{"compound": "Ag₁₁Au₅Te₈", "space_group": "C2, No. 5", "method": "r2SCAN+rVV10", "volume of the conventional unit cell [Å³]": 1121, "number of formula units Z": 2}
{"compound": "V₂SeO₆", "space_group": "P4₂/mnm, No. 136", "method": "PBE+U", "unit cell volume (18 atoms) [Å³]": 194.4, "volume per atom [Å³]": 10.80}
{"compound": "MoRh₅", "space_group": "P6̄2m, No. 189", "method": "r2SCAN meta-GGA", "unit cell volume (6 atoms) [Å³]": 83.54, "volume per atom [Å³]": 13.92}
{"compound": "RhCo₂Sn", "space_group": "P4/mmm, No. 123", "method": "r2SCAN+rVV10", "unit cell volume [Å³]": 56.04, "number of atoms in the cell": 4}
{"compound": "Gd₄C₂H₂Se", "space_group": "P6₃/mmc, No. 194", "method": "r2SCAN meta-GGA", "cell volume V [Å³]": 314.8, "number of formula units Z": 2}
{"compound": "TiCoGe", "space_group": "P6₃/mmc, No. 194", "method": "HISS", "remark": "doubtful: a missing or small moment may come from starting with too little spin, or none", "unit cell volume [Å³]": 76.91, "number of atoms in the cell": 6}
{"compound": "α-GeSe", "space_group": "Pnma", "method": "rev-vdW-DF2", "unit cell volume (Z = 4) [Å³]": 184.4}
{"compound": "NaBeSb", "space_group": "P4/nmm, No. 129", "method": "PET-OMAD-S (machine-learned potential)", "cell volume [Å³]": 125.5, "number of formula units Z": 2}
{"compound": "Nb2CoGa3", "space_group": "P63/mmc", "method": "r2SCAN meta-GGA", "unit cell volume [Å³]": 174.7, "number of atoms in the cell": 12}
{"compound": "Ga7N2P5", "space_group": "I-4m2", "method": "GFN1-xTB (tight binding)", "volume of the unit cell [Å³]": 550.2, "number of formula units Z": 2}
{"compound": "YScAg₂", "space_group": "Fm3̄m, No. 225", "method": "PET-OMat-S (machine-learned potential)", "conventional cell volume (Z = 4) [Å³]": 356.6}
{"compound": "CaTi₂O₅", "space_group": "C2, No. 5", "method": "rigid-ion Morse (force field)", "unit-cell volume (48 atoms) [Å³]": 593.9}